Simulation summary

## tetragonal As₂Ni₇Sb in I4/mmm
r2SCAN results
interband ε2 (3 eV): 9.2
interband ε2 (5 eV): 7.0